Calculated properties

formula & symmetry & theory & result \\
\hline
orthorhombic V$_{5}$Pd & Cmmm & LDA & volume of the unit cell 153.3 Å³; number of atoms in the cell 12 \\
tetragonal MnFe$_{3}$Pt$_{2}$Al$_{6}$ & I4mm & PET-OMat-S (machine-learned potential) & conventional cell volume (24 atoms) 307.4 Å³ \\
orthorhombic FePt$_{2}$ScO$_{6}$ & Cccm & r2SCAN+U & volume of the conventional unit cell (40 atoms) 452.0 Å³; volume per atom 11.30 Å³ \\
trigonal SnGeSe$_{4}$ & P-3m1 & r2SCAN+rVV10 & unit-cell volume 148.1 Å³; number of formula units Z 1 \\
monoclinic Li(H$_{2}$SeO$_{3}$)(HSeO$_{3}$) & Pc & MS2 & cell volume (Z = 2) 265.7 Å³ \\
Na2HgI4 & I-42m & r2SCAN+rVV10 & conventional cell volume 561.8 Å³; number of atoms in the cell 14; volume per atom 40.13 Å³ \\
monoclinic Rb$_{2}$NaLiCa$_{4}$I$_{12}$ & C2/m & r2SCAN+rVV10 & cell volume (80 atoms) 3405 Å³ \\
rhombohedral MgAl$_{2}$Te$_{4}$ & R-3m & rev-vdW-DF2 & unit cell volume (hexagonal axes, 21 atoms) 655.4 Å³ \\
orthorhombic Ca$_{2}$RhSi & Pmc2$_{1}$ & r²SCAN & unit cell volume (Z = 2) 192.1 Å³; volume per atom 24.01 Å³ \\
tetragonal UAsSe & P4/nmm & GGA-PBE & cell volume V (Z = 2) 133.6 Å³ \\
trigonal Sn$_{4}$S$_{5}$Se$_{3}$ & P3m1 & PET-OMat-S+D3(BJ) (machine-learned potential) & unit cell volume 286.0 Å³; number of atoms in the cell 12 \\
YRuZn2 & I4/mmm & r²SCAN & unit cell volume 133.9 Å³; number of atoms in the cell 8 \\